{"formula": "AgPuH₂Cl₈", "sg": "P-1", "xc": "r²SCAN+rVV10", "other spins edge below the valence band top [eV]": 0.03, "other spins edge above the conduction band bottom [eV]": 1.79}
{"formula": "V₂CoNi₂Si₄", "sg": "P3m1", "xc": "SCAN+rVV10", "density of states within about 0.2 eV of the Fermi level [states/eV per atom]": 0.411, "spin polarisation near the Fermi level [%]": 54.78, "largest spin moment on one atom [μB]": 0.735}
{"formula": "LiBF₄", "sg": "P3₁21", "lab value": "density = 1.967 g/cm³", "xc": "r²SCAN", "energy above hull [meV/atom]": 5, "cohesive energy [eV/atom]": 5.05, "density [g/cm³]": 2.13}
{"formula": "ZrRu₄Al₃", "sg": "P4/mmm", "xc": "r²SCAN", "electron phonon coupling lambda": 0.34, "three lowest branches share of lambda [%]": 29, "superconducting temperature [K]": 0.00, "superconducting temperature anisotropic [K]": 0.12, "Sommerfeld coefficient with phonon enhancement [mJ/(K² mol of formula units)]": 19, "states of both spins at Fermi level [per eV per atom]": 0.76}
{"formula": "Li₂CdGe (0001)", "sg": "P6₃/mmc", "xc": "r²SCAN+D4", "surface energy [J/m2]": 0.49}
{"formula": "YSc(BO₃)₂", "sg": "R-3", "xc": "HSE", "theoretical least direct gap [eV]": 6.61, "theoretical band gap with spin-orbit coupling [eV]": 6.61}
{"formula": "Na₆CdBr₂Cl₆", "sg": "Fm-3m", "xc": "r²SCAN+rVV10", "volume [Å³/atom]": 24.3}
{"formula": "BeAs₂", "sg": "P2₁/c", "case": "calculated at 600 K", "xc": "r²SCAN", "frequency below which heat is carried (50%) [cm-1]": 57, "frequency below which heat is carried (90%) [cm-1]": 124}